With r²SCAN, we obtain for Fe3AlIr2O9 (P63/mcm) a cell volume (30 atoms) of 317.7 Å³.
With r²SCAN, we obtain for Lu3Ru9Ga2B4 (P6/mmm, No. 191) a cell volume (Z = 1) of 255.1 Å³ and a volume per atom of 14.17 Å³.
Calculations on NiRh4CuIn2 (P4/mmm) with r²SCAN yield a cell volume of 116.7 Å³, a number of atoms in the cell of 8 and a volume per atom of 14.59 Å³.
With HSE, we obtain for Ga3AlN2SbP (Cm, No. 8) a cell volume of 268.3 Å³ and a number of formula units Z of 2.